Simulation summary

Formula  Space group  Method  Result
AgGa2O2(AsO4)  C2/c  r²SCAN  cell volume 534.4 Å³; number of atoms in the cell 40
Ta5Ru6Zn  Cmmm  r²SCAN  volume of the conventional unit cell 366.7 Å³; number of atoms in the cell 24
VNbMoP3  R3  MACE-MPA-0 (machine-learned potential)  unit cell volume (hexagonal axes) 259.2 Å³; number of formula units Z 3
InBSb2  P-4m2  TM  volume of the conventional unit cell (4 atoms) 100.6 Å³